Simulation summary

r²SCAN predicts that Ge2Sn4Se5Te (space group P3m1) (-1% biaxial strain parallel to (11-20)) has a strain normal to the (11-20) plane of 0.545 %. r2SCAN+U gives Ba3Co2RuO9 (space group Cm) a distance to the next valence band of its spin of 0.03 eV.